[SevenNet-l3i5 (machine-learned potential)] Ir-Co-Al-Ga compound Ir2Co4AlGa5 [No. 139]: polycrystalline transverse sound velocity = 2.151 km/s, Debye temperature from elastic wave velocities = 310.1 K
[HSE06] Pa2O4F [R-3m]: largest sphere-integrated Pa moment magnitude = 0.41 μ_B
[r2SCAN with spin–orbit coupling] Co-Ru-Ir compound Co2RuIr [No. 119]: orbital magnetic moment of iridium with spins along the a axis = -0.045 μ_B
[r2SCAN] NbPd6Pt2 [C2/m]: plasma frequency ω_p = 4.16 eV, Fermi-surface rms average of v_F = 3.88 ×10⁵ m/s, λ × ρ_0 = 12.3 ×10⁻¹⁶ Ω m², minimum unscreened plasma frequency = 3.62 eV, max. plasma freq. = 4.59 eV, product of bulk resistivity and mean free path (ρ_0λ) along the optimal axis = 10.6 ×10⁻¹⁶ Ω m²